Calculated properties

Crystal & Space group & Theory & Unscreened plasma energy of free electrons [eV] & Least unscreened plasma energy over polarisations [eV] & Lowest plasmon [eV] & Sunlight absorbed by an opaque piece [%] & Daylight through a 10 nm film [%] & Width of hyperbolic range [eV] \\
\hline
MoIrGa & I4mm, tetragonal & r²SCAN & 4.20 & 3.25 & 16.97 & 44 & 16 & 0.00 \\